First-principles data

Compound, Space group, Functional, Computed bandgap energy [eV]
Zn4MoTa, "F-43m, no. 216", HSE12, 0.0
C13H17NO3, "Cc, no. 9", HSE06 hybrid DFT, 5.2